DFT-r2SCAN run on ThCr4Al8 (I4/mmm, #139) finished: unit cell volume (Z = 2) = 429.0 Å³
MACE-MPA-0 (machine-learned potential) run on YIn2Cu3O6 (C2/m, #12) finished: unit cell volume (Z = 2) = 358.8 Å³
DFT-r2SCAN run on La2Zr2O5Te2 (I4/mmm, #139) finished: unit cell volume (Z = 2) = 465.6 Å³, volume per atom = 21.16 Å³
DFT-r2SCAN run on Sc2InAl (P4/mmm, #123) finished: unit cell volume (4 atoms) = 83.18 Å³
DFT-r2SCAN run on Mn3Ga2Al2 (P4/mmm, #123) finished: unit cell volume (7 atoms) = 102.1 Å³
HISS run on Ta4ZrRh (P4/mmm, #123) finished: unit cell volume (Z = 1) = 107.7 Å³
DFT-PBE run on RhCuAl2 (P4/mmm, #123) finished: unit cell volume (4 atoms) = 53.87 Å³
DFT-PBEsol run on Sr3NiPd8 (P-6m2, #187) finished: unit cell volume = 442.3 Å³, number of formula units Z = 2
r2SCAN+U+rVV10 run on ZrMoO4 (P2/c) finished: unit cell volume = 143.9 Å³, number of atoms in the cell = 12
SevenNet-0 (machine-learned potential) run on Ti3IrO (Cmcm, #63) (remark: doubtful: it relaxed to a cell whose proportions differ from the given one's by over 8%) finished: unit cell volume (Z = 4) = 274.1 Å³
DFT-PBEsol run on ScZn3 (P63/mmc) finished: unit cell volume = 124.7 Å³, number of atoms in the cell = 8, volume per atom = 15.59 Å³
DFT-r2SCAN run on Li4RhPd6P6 (Im-3m, #229) finished: unit cell volume = 482.1 Å³, number of atoms in the cell = 34